Simulation summary

Ti₅C₄N (space group C2/m) by r2SCAN meta-GGA => unit cell volume 199.8 Å³, number of formula units Z 2
ScHf₂Ti₆N₉ (space group R3̄) by r2SCAN meta-GGA => unit cell volume (hexagonal axes, 54 atoms) 549.2 Å³
CrVI₆ (space group C2/c) by r2SCAN+U+rVV10 => unit cell volume (32 atoms) 1117 Å³
NbTiRuC (space group P-6m2) by SCAN+rVV10 => unit cell volume 104.3 Å³, number of atoms in the cell 8
K4Na2AsP (space group P-6m2) by SevenNet-l3i5 (machine-learned potential) => unit cell volume 256.5 Å³, number of formula units Z 1
Ti₃Zn₂O (space group P4₁32) by DFT (PBEsol) => unit cell volume 307.2 Å³, number of formula units Z 4, volume per atom 12.80 Å³
HfNb7C2N6 (space group Pmm2) by PET-OMat-S (machine-learned potential) => unit cell volume (16 atoms) 179.9 Å³, volume per atom 11.24 Å³
D019 Fe₃Sn by r2SCAN meta-GGA => unit cell volume (Z = 2) 113.4 Å³, volume per atom 14.17 Å³
SbOF (space group Aem2) by DFT (PBE) => unit cell volume (Z = 4) 232.6 Å³
Ti2NO (space group R-3m) by SevenNet-l3i5 (machine-learned potential) => unit cell volume (hexagonal axes, Z = 3) 120.5 Å³
Rh₄GaAlSn₂ (space group Pmmm) by DFT (PBEsol) => unit cell volume 120.6 Å³, number of formula units Z 1, volume per atom 15.08 Å³
HgZnS₂ (space group P6₃mc) by WC => unit cell volume (8 atoms) 178.1 Å³
Bi-V by DFT (PBEsol) => unit cell volume 60.33 Å³, number of atoms in the cell 2
YMn4Cu4Al4 (space group I4/mmm) by r2SCAN meta-GGA => unit cell volume (26 atoms) 390.0 Å³, volume per atom 15.00 Å³
TiSi2-type TiGe₂ by DFT (PBEsol) => unit cell volume 372.1 Å³, number of atoms in the cell 24
RbMnN₂ (space group Fd3̄m) by r2SCAN+rVV10 => unit cell volume 499.2 Å³, number of atoms in the cell 32, volume per atom 15.60 Å³